formula	symmetry	system	theory	remark	result
Ca2CdO3	-	slab cut parallel to the (001) plane, about 10 Å thick ({110} on the underlying cubic axes)	PBEsol+D4	-	ionisation energy 3.48 eV
Bi2O4Pd	P4/ncc, no. 130	(110)-oriented surface, terminated by a half-occupied layer of Bi over 2 O, from the bulk band edges	r2SCAN meta-GGA	-	surface ionisation energy 2.93 eV
CaCdPH	P63mc	(11-20) surface, 8.4 Å film	HISS	-	surface ionisation energy 4.96 eV
Re2SSeTe2	P-1, no. 2	atomically thin sheet, 1 layer	HSE06+D3(BJ)	-	surface ionisation energy 5.41 eV
Ba5N6Si2	P2_12_12_1, no. 19	(001)-oriented surface, terminated by Ba over BaN, from the bulk band edges	HSE06 hybrid DFT	The ionisation energy lies outside the usual range, so it may be wrong	surface ionisation energy 1.56 eV
ThP2O7	P21	(101) surface	r2SCAN meta-GGA	-	surface ionisation energy 7.62 eV
InGaBr4	P2/c	(010) surface, ending in 2 Br over In, from the bulk band edges	r²SCAN+rVV10	-	surface ionisation energy 6.77 eV
Sc2(HPO3)3	P63/m	(11-22) surface, ending in H (out of H2O2) over O, O (out of PO), HO (out of HPO), Sc2PO, O, P (out of HPO), P (out of PO), HO2 (out of H2O2) and 2 O, from the bulk band edges	HSE06 hybrid DFT	-	surface ionisation energy 8.15 eV
BeCN2	I-4m2, no. 119	(100)-oriented surface, 8.9 Å film	WC	-	surface ionisation energy 6.08 eV
SrLaGaO4	I4mm	(100) surface, 7.7 Å film	HSE12	-	surface ionisation energy 5.78 eV
O9YZr4	P1, no. 1	(203)-oriented surface, terminated by Zr2O4 over YZrO3, from the bulk band edges	r2SCAN meta-GGA	-	surface ionisation energy 2.61 eV
GeHf3O8	P-43m, no. 215	(111)-oriented surface, terminated by 3 O over O, from the bulk band edges	HSE06 hybrid DFT	-	surface ionisation energy 8.93 eV
CdMnTe2	R3m, no. 160	(11-20)-oriented surface	r2SCAN meta-GGA	-	surface ionisation energy 5.67 eV
Pt3S8Ta2	Pbam, no. 55	(110)-oriented surface, terminated by Pt over S, S and Ta, from the bulk band edges	r2SCAN meta-GGA	-	surface ionisation energy 5.60 eV
S2Sb2Te	-	atomically thin sheet, two layers, parallel, S over Sb	r²SCAN+rVV10	-	ionisation energy 5.97 eV
O5PbTi2	Pmmn, no. 59	(010)-oriented surface, terminated by O over Ti, O and PbO, from the bulk band edges	HSE06 hybrid DFT	-	surface ionisation energy 6.69 eV